PrErH2Cl4 [P-6m2], substitutional oxygen impurity at the chlorine site (O_Cl), site 2i at 2/3 1/3 0.14, in equilibrium with the phases into which the crystal would decompose; r2SCAN+rVV10 with HSE06 band edges; defect formation energy ΔH_D,q (q = +1, E_F = E_V) 0.01 eV; defect formation energy ΔH_D,q (q = 0, E_F = E_V) 2.79 eV; defect formation energy ΔH_D,q (q = -1, E_F = E_V) 5.63 eV
Hf3O3N2 [Cm], hafnium self-interstitial (Hf_i), under the most favorable growth conditions for the defect; r2SCAN with HSE06 band edges; defect formation energy ΔH_D,q (q = +4, E_F = E_V) -7.89 eV; defect formation energy ΔH_D,q (q = +3, E_F = E_V) -5.21 eV; defect formation energy ΔH_D,q (q = +2, E_F = E_V) -2.33 eV; defect formation energy ΔH_D,q (q = +1, E_F = E_V) 0.77 eV; defect formation energy ΔH_D,q (q = 0, E_F = E_V) 4.07 eV; defect formation energy ΔH_D,q (q = -1, E_F = E_V) 7.96 eV
SrGa2Ge2O8 [P2_1/c], oxygen vacancy (V_O), at (0.02, 0.08, 0.31), Wyckoff 4e, for the growth condition that minimizes the defect's E_f; r2SCAN with HSE06 band edges (remark: further charges may be stable); defect formation energy ΔH_D,q (q = +2, E_F = E_V) -3.88 eV; defect formation energy ΔH_D,q (q = +1, E_F = E_V) -0.81 eV; defect formation energy ΔH_D,q (q = 0, E_F = E_V) 0.73 eV
ordered Ga1.75Al0.25O3 [P-1], substitutional magnesium impurity at the aluminum site (Mg_Al), under the most favorable growth conditions for the defect; r2SCAN with HSE06 band edges (remark: further charges may be stable); defect formation energy ΔH_D,q (q = 0, E_F = E_V) 2.04 eV; defect formation energy ΔH_D,q (q = -1, E_F = E_V) 3.29 eV
tetragonal dysprosium niobate, substitutional terbium impurity at the dysprosium site (Tb_Dy), under the most favorable growth conditions for the defect; r2SCAN with HSE06 band edges (remark: further charges may be stable); defect formation energy ΔH_D,q (q = 0, E_F = E_V) -0.01 eV
Bi2GeO5 [Cmc2_1], substitutional tin impurity at the bismuth site (Sn_Bi), under the most favorable growth conditions for the defect; r2SCAN with HSE06 band edges; defect formation energy ΔH_D,q (q = 0, E_F = E_V) 2.00 eV; defect formation energy ΔH_D,q (q = -1, E_F = E_V) 4.21 eV
ordered MgSn0.5Si0.5P2 [I-4], hydrogen interstitial (H_i), under the most favorable growth conditions for the defect; r2SCAN with HSE06 band edges; defect formation energy ΔH_D,q (q = +1, E_F = E_V) 0.23 eV; defect formation energy ΔH_D,q (q = -1, E_F = E_V) 3.42 eV
gamma-YDS, substitutional chromium impurity at the yttrium site (Cr_Y), under the most favorable growth conditions for the defect; r2SCAN with HSE06 band edges; defect formation energy ΔH_D,q (q = +3, E_F = E_V) -0.88 eV; defect formation energy ΔH_D,q (q = +2, E_F = E_V) -0.97 eV; defect formation energy ΔH_D,q (q = +1, E_F = E_V) -0.42 eV; defect formation energy ΔH_D,q (q = 0, E_F = E_V) 1.00 eV; defect formation energy ΔH_D,q (q = -1, E_F = E_V) 5.56 eV; defect formation energy ΔH_D,q (q = -2, E_F = E_V) 12.15 eV
Ca2ScSbO6 [P21/c], Li on Ca's site, in the growth that favours it most; r2SCAN with HSE06 band edges (remark: further charges may be stable); defect formation energy ΔH_D,q (q = +1, E_F = E_V) 2.13 eV; defect formation energy ΔH_D,q (q = 0, E_F = E_V) 1.95 eV; defect formation energy ΔH_D,q (q = -1, E_F = E_V) 3.09 eV
Bi2Mg4O9 [P-3c1], oxygen vacancy (V_O), Wyckoff position 12g (0.03, 0.37, 0.92), in equilibrium with the host's decomposition products; r2SCAN with HSE06 band edges (remark: further charges may be stable); defect formation energy ΔH_D,q (q = +2, E_F = E_V) -1.20 eV; defect formation energy ΔH_D,q (q = +1, E_F = E_V) -0.03 eV; defect formation energy ΔH_D,q (q = 0, E_F = E_V) 1.72 eV
Li5NbO5 [C2/m], lithium vacancy (V_Li), Wyck. 2a, frac. coords. 0 0 0, most defect-favoring growth limit; r2SCAN with HSE06 band edges; defect formation energy ΔH_D,q (q = +2, E_F = E_V) 0.34 eV; defect formation energy ΔH_D,q (q = 0, E_F = E_V) 1.63 eV; defect formation energy ΔH_D,q (q = -1, E_F = E_V) 2.96 eV
Sc4In2O9 [P-3c1], Sn on In's site, in the growth that favours it most; r2SCAN with HSE06 band edges; defect formation energy ΔH_D,q (q = +1, E_F = E_V) -3.22 eV; defect formation energy ΔH_D,q (q = -1, E_F = E_V) 5.40 eV